When Zn on Te's site in MgZn2Te3 in Cc (site 4a at 0.37 0.24 0.63) is calculated with DD-RSH-CAM, the (+2/+1) charge transition level above the VBM is 1.29 eV, the (+2/+1) charge transition level below the CBM is 1.83 eV, the (+1/0) charge transition level above the VBM is 1.33 eV, the (+1/0) charge transition level below the CBM is 1.79 eV, the (0/-1) charge transition level above the VBM is 2.05 eV and the (0/-1) charge transition level below the CBM is 1.08 eV.
When Fe on Zr's site in PbZrO3 in Pbam is calculated with r2SCAN with HSE06 band edges (remark: further charges may be stable), the (+1/0) charge transition level above the VBM is 0.67 eV, the (+1/0) charge transition level below the CBM is 3.18 eV, the (0/-1) charge transition level above the VBM is 0.84 eV, the (0/-1) charge transition level below the CBM is 3.02 eV, the (-1/-2) charge transition level above the VBM is 2.79 eV and the (-1/-2) charge transition level below the CBM is 1.06 eV.
When Cl on O's site in La3YO6 in R-3 (site 18f at 0.03 0.21 0.41) is calculated with HSE, the (+1/0) charge transition level above the VBM is 4.87 eV and the (+1/0) charge transition level below the CBM is 0.52 eV.
When a Mg_Al center in CuZn2AlTe4 in I-42m is calculated with r2SCAN+rVV10 with HSE06 band edges, the (0/-1) charge transition level above the VBM is 0.05 eV and the (0/-1) charge transition level below the CBM is 2.20 eV.
We ran HSE on a V_Si center in zinc-blende SiGe (atomically ordered alloy) and found that its (+1/0) charge transition level above the VBM is 0.14 eV, its (+1/0) charge transition level below the CBM is 0.96 eV, its (0/-1) charge transition level above the VBM is 0.37 eV, its (0/-1) charge transition level below the CBM is 0.73 eV, its (-1/-2) charge transition level above the VBM is 0.86 eV and its (-1/-2) charge transition level below the CBM is 0.24 eV.
When Te vacancy in 2H-MoTe2 in P63/mmc is calculated with DD-RSH-CAM, the (0/-1) charge transition level above the VBM is 0.45 eV and the (0/-1) charge transition level below the CBM is 0.69 eV.
We ran HSE on a V_Pd center in PdB2O4 in I-42d (4a position with (x, y, z) = (0, 0, 0)) (remark: further charges may be stable) and found that its (-1/-2) charge transition level above the VBM is 0.79 eV and its (-1/-2) charge transition level below the CBM is 2.13 eV.
When the B_N–H_i complex in hexagonal boron nitride is calculated with HSE, the (+1/0) charge transition level above the VBM is 0.93 eV, the (+1/0) charge transition level below the CBM is 4.62 eV, the (0/-1) charge transition level above the VBM is 2.79 eV and the (0/-1) charge transition level below the CBM is 2.76 eV.
When a Zr_Tb center in CsTbZnSe3 in Cmcm is calculated with r2SCAN+rVV10 with HSE06 band edges (remark: 4f levels left out), the (+1/0) charge transition level above the VBM is 2.04 eV, the (+1/0) charge transition level below the CBM is 0.95 eV, the (0/-1) charge transition level above the VBM is 2.81 eV and the (0/-1) charge transition level below the CBM is 0.18 eV.
We ran r2SCAN with HSE06 band edges on a Se_Si center in La3AgSiSe7 in P63 and found that its (-1/-2) charge transition level above the VBM is 1.58 eV and its (-1/-2) charge transition level below the CBM is 0.78 eV.
We ran r2SCAN with HSE06 band edges on a Gd_Hg center in Hg2(AsO4)F in C2/c (Wyck. 8f, x/a = 0.05, y/b = 0.25, z/c = 0.49) (remark: further charges may be stable; 4f levels left out) and found that its (+1/0) charge transition level above the VBM is 2.18 eV and its (+1/0) charge transition level below the CBM is 0.03 eV.
When O on Sb's site in InAl2Sb3 in Cc (site 4a at 0.13 0.09 0.39) is calculated with HSE, the (+1/-1) charge transition level above the VBM is 0.60 eV, the (+1/-1) charge transition level below the CBM is 1.02 eV, the (-1/-2) charge transition level above the VBM is 1.59 eV, the (-1/-2) charge transition level below the CBM is 0.03 eV, the (-2/-3) charge transition level above the VBM is 1.59 eV and the (-2/-3) charge transition level below the CBM is 0.02 eV.